Simulation summary

G₀W₀@r2SCAN run on Sr2Ge (space group Pnma), start: r²SCAN finished: lowest direct QP gap from one-shot GW starting from r2SCAN = 0.88 eV, difference between the direct and fundamental band gaps (G0W0 from r2SCAN) = 0.00 eV
G₀W₀@r2SCAN run on Li3Ti3V5Co8Si8 (space group Pmm2), start: r²SCAN finished: lowest direct QP gap from one-shot GW starting from r2SCAN = 1.01 eV
G₀W₀@r2SCAN run on Al2SnTe (space group I-42d) finished: lowest direct QP gap from one-shot GW starting from r2SCAN = 1.87 eV, difference between the direct and fundamental band gaps (G0W0 from r2SCAN) = 0.05 eV